Simulation summary

[r2SCAN with HSE06 band edges] cubic sodium cadmium chloride (Na6CdCl8) in Fm-3m, cubic, Cl(i) center: zero-phonon line for electron capture in charge state 0 = 3.11 eV, lattice relaxation energy for electron capture by the 0 charge state = 1.38 eV, vertical emission energy for radiative electron capture by the 0 state = 1.72 eV, luminescence band width at 300 K for capture of an electron by the defect with charge 0 = 0.65 eV
[r2SCAN with HSE06 band edges] trigonal magnesium zinc sulfide (MgZn4S5) in P3m1, trigonal, V(Mg) center, crystallographic site 1a located at 0, 0, 0: zero-phonon line for electron capture in charge state -1 = 2.16 eV, lattice relaxation energy for electron capture by the -1 charge state = 0.36 eV, mean phonon energy E_ph for capture of an electron by the -1 charge state = 43 meV, lower limit of the Huang-Rhys parameter for electron capture at q = -1 = 8.5, classical electron capture barrier ΔE_b (initial charge -1) = 2.23 eV, vertical emission energy for radiative electron capture by the -1 state = 1.80 eV